Formula, Space group, Theory, Remark, Result
VBr4, Cmc21, r2SCAN+U+rVV10, -, density 3.69 g/cm³
CsGe2SiP3, "Pmc2_1, no. 26", r2SCAN+rVV10, without LO-TO splitting, top optical phonon 513 cm-1